Simulation summary

r²SCAN+U predicts that Cr₂O₁₆RbTlV₆ in #1 has a unit cell volume (26 atoms) of 294.6 Å³. revTPSS predicts that CdS₄Yb₂ in #227 has a unit cell volume of 1396 Å³ and a number of formula units Z of 8. r²SCAN+rVV10 predicts that AgInS₂ in #31 has a unit cell volume of 196.2 Å³ and a number of atoms in the cell of 8. r²SCAN+rVV10 predicts that Ba₂HfMgSe₅ in #36 has a unit cell volume (Z = 4) of 1018 Å³ and a volume per atom of 28.28 Å³. r²SCAN+D3(BJ) gives SeTeW in #1 a unit cell volume (12 atoms) of 287.6 Å³. DFT-PBEsol predicts that BaGe₄O₆Sr in #38 has a unit cell volume of 407.6 Å³ and a number of atoms in the cell of 24. optB88-vdW gives Ir₄Mg₃Zr in #229 a unit cell volume of 252.5 Å³ and a number of formula units Z of 2. DFT-HSE06 predicts that LiRb₂Sb in #216 has a unit cell volume (16 atoms) of 549.3 Å³. revTPSS predicts that B2 ZrCo in Pm-3m has a unit cell volume (Z = 1) of 31.80 Å³. AM05 predicts that Mn₇O₁₂Si in #142 has a unit cell volume of 1643 Å³, a number of atoms in the cell of 160 and a volume per atom of 10.27 Å³. DFT-PBEsol predicts that BiCuSn in #166 has a unit cell volume (hexagonal axes, 18 atoms) of 427.5 Å³ and a volume per atom of 23.75 Å³. DFT-HSE06 predicts that CsRbGeBr2Cl2 in I4mm has a unit cell volume (Z = 2) of 516.0 Å³. PET-OMat-S (machine-learned potential) gives HfN₃Ti₂ in #15 a unit cell volume (24 atoms) of 249.4 Å³. DFT-r2SCAN gives Li3GaF6 in R3 a unit cell volume (hexagonal axes) of 288.3 Å³ and a number of formula units Z of 3. MS2 gives C11b Si₂W a unit cell volume of 80.04 Å³ and a number of atoms in the cell of 6. DFT-r2SCAN gives InO₆RuSr₂ in #225 (remark: not the ground state) a unit cell volume (40 atoms) of 526.3 Å³. DFT-r2SCAN predicts that CoNi6Al in P4/mmm has a unit cell volume (8 atoms) of 86.40 Å³. DFT-r2SCAN predicts that O₈P₂SnSr in #15 has a unit cell volume of 641.3 Å³ and a number of atoms in the cell of 48. DFT-r2SCAN gives CsIn₉Ir₂ in #191 a unit cell volume (Z = 1) of 304.8 Å³. DFT-HSE06 predicts that Er₃Sb₂Te in #164 has a unit cell volume (Z = 1) of 173.4 Å³. DFT-r2SCAN gives B₂Fe₂Si in #127 a unit cell volume of 84.90 Å³, a number of formula units Z of 2 and a volume per atom of 8.490 Å³. rVV10 gives B20 FeGe in P213 a unit cell volume of 103.7 Å³ and a number of atoms in the cell of 8. r²SCAN+D3(BJ) gives MgPtV₆ in #200 a unit cell volume of 109.8 Å³, a number of atoms in the cell of 8 and a volume per atom of 13.72 Å³. r²SCAN+U gives Ba2Fe3O7 in R3m a unit cell volume (hexagonal axes, 72 atoms) of 1346 Å³ and a volume per atom of 18.69 Å³. DFT-r2SCAN predicts that Sn3Si5 in Cm has a unit cell volume of 402.4 Å³ and a number of atoms in the cell of 16. DFT-r2SCAN gives antifluorite Na₂O a unit cell volume of 165.1 Å³ and a number of atoms in the cell of 12. DFT-r2SCAN gives La5Th3N8 in R-3m a unit cell volume (hexagonal axes, 48 atoms) of 866.9 Å³. r²SCAN+rVV10 gives Cl₆Cs₂RbSc in #225 a unit cell volume (Z = 4) of 1340 Å³ and a volume per atom of 33.51 Å³. PET-OMat-S (machine-learned potential) predicts that Ni₃V in #69 has a unit cell volume of 178.7 Å³, a number of formula units Z of 4 and a volume per atom of 11.17 Å³. DFT-r2SCAN gives H₃Li₂Pd in #71 a unit cell volume (Z = 2) of 109.4 Å³. DFT-PBEsol predicts that InGa4P4Sb in Imm2 has a unit cell volume of 450.3 Å³ and a number of formula units Z of 2. DFT-PBE gives B₃Ba₃F₃MgO₉Zn₂ in #146 a unit cell volume (hexagonal axes, Z = 3) of 883.5 Å³.